DFT results

## trigonal YScCTe (space group P-3m1, #164)
DFT-r2SCAN results
calculated band gap with SOC: 0.00 eV